Ti3Co5 [Cmmm] by DFT (r2SCAN) → net magnetisation per formula unit 5.09 μB
Sn2Pt2GeTe2 [No. 216] by r²SCAN+rVV10 → total spin moment 0.00 μB/formula unit
Ga3Hg8Cu4AgS16 [No. 82] by DFT (r2SCAN) → net magnetic moment 0.00 μB per formula unit
PtAg4Se3 [No. 148] by r²SCAN+rVV10 → magnetic moment 0.00 μB per formula unit
lithium calcium borate (LiCaBO3) [No. 176] by DFT (r2SCAN) → total magnetic moment 0.00 μB per formula unit
scheelite-type PWO by DFT (r2SCAN) → magnetic moment 0.00 μB/formula unit
SnZr18C17 [No. 162] by DFT (r2SCAN) → net moment 0.00 μB/formula unit
GdC2 [C2/m] by DFT (PBEsol) (remark: another spin order may be lower) → total spin moment 6.96 μB per formula unit
Mn4Be3As2Te4 [No. 115] by r²SCAN+rVV10 → net magnetic moment 0.00 μB per formula unit
Pt2NiV [No. 123] by DFT (r2SCAN) → total magnetic moment 1.2 μB per formula unit
Pt2P3S [No. 2] by DFT (r2SCAN) → total magnetic moment 0.00 μB/formula unit
Lu5Cs3Sb6 [No. 22] by r²SCAN+rVV10 → net magnetic moment 0.00 μB/formula unit